DFT results

Boltzmann equation in the hybrid HSE06, with La's mass set to 60 gives La₂SnTe (space group C2/c) (temperature: 300, mass of: La, mass: 60.0) a phonon ⟨Γ/ω⟩ at 300 K (HSE06, BTE, modified mass for one element) of 0.65 %, a 4ph share of the total scattering rate of heat-carrying phonons at 300 K (HSE06 phonon BTE, mass substitution on one element) of 7.6 % and a phonon mean free path at 50% cumulative lattice thermal conductivity at 300 K (BTE, HSE06, one element's mass changed) of 52.8 nm.